Calculated properties

According to hybrid DFT (HSE06), Ni3PdAg in C2/c (remark: doubtful: the cell isn't fully relaxed; another spin order may be lower) has a magnetic moment per formula unit of 2.94 μB. At the DFT (r2SCAN) level, trigonal FeSb2O6 in P312 (remark: another spin order may be lower) shows a magnetic moment per formula unit of 4.29 μB. At the DFT (r2SCAN) level, orthorhombic CrAlB4 in Immm shows a magnetic moment per formula unit of 0.00 μB. According to DFT (r2SCAN), rhombohedral Ho4SeS2 in R-3m (remark: 4f moments left out) has a magnetic moment per formula unit of 0.00 μB. According to hybrid DFT (HSE06), cubic Mg3ZnTe4 in P-43m has a magnetic moment per formula unit of 0.00 μB. At the hybrid DFT (HSE06) level, hexagonal SnVTe4 in P-6m2 (remark: another spin order may be lower) shows a magnetic moment per formula unit of 1.04 μB. According to DFT (r2SCAN), orthorhombic Sc3NiSn2 in Pnma (remark: the magnetic order is undecided) has a magnetic moment per formula unit of 0.69 μB. According to DFT (r2SCAN), LiMgVO4 in Cmcm has a magnetic moment per formula unit of 0.00 μB. At the BEEF-vdW level, tetragonal Nb4O5 in P4_2/nmc shows a magnetic moment per formula unit of 0.00 μB. According to BEEF-vdW, trigonal FeI3 in P-31m (remark: other calculations of this phase find no net moment) has a magnetic moment per formula unit of 4.96 μB. At the HSEsol level, monoclinic Ag7CuAl7BTe16 in P2 shows a magnetic moment per formula unit of 0.00 μB. According to DFT (r2SCAN), cubic Sr4Ir6O19 in I23 has a magnetic moment per formula unit of 0.00 μB. According to DFT (PBEsol), TiPtSi in F-43m has a magnetic moment per formula unit of 0.00 μB. According to AM05, A15 Nb3Ge in Pm-3n has a magnetic moment per formula unit of 0.00 μB. According to hybrid DFT (HSE06), FeRuPt4Ni4 in P4mm (remark: another spin order may be lower) has a magnetic moment per formula unit of 8.71 μB. At the PBE+U level, orthorhombic CsMnHfF7 in Cmcm (remark: another spin order may be lower) shows a magnetic moment per formula unit of 5.0 μB. At the optB86b-vdW level, 1T-TiSe2 in P-3m1 shows a magnetic moment per formula unit of 0.00 μB. At the optB86b-vdW level, L12 MnPt3 shows a magnetic moment per formula unit of 4.19 μB. At the DFT (r2SCAN) level, LiCuIn4 in I4/mcm shows a magnetic moment per formula unit of 0.00 μB. According to hybrid DFT (HSE06), monoclinic Cu2CdSiTeS3 in Cm has a magnetic moment per formula unit of 0.00 μB. At the DFT (r2SCAN) level, rhombohedral YAgZnTe3 in R3m shows a magnetic moment per formula unit of 0.00 μB. At the DFT (r2SCAN) level, tetragonal ScMnRh6 in P4/mmm shows a magnetic moment per formula unit of 0.00 μB. At the r2SCAN+rVV10 level, ScSn2Bi3 in R3m shows a magnetic moment per formula unit of 0.00 μB. According to DFT (r2SCAN), monoclinic KWBr6 in Cm (remark: the magnetic order is undecided) has a magnetic moment per formula unit of 0.00 μB.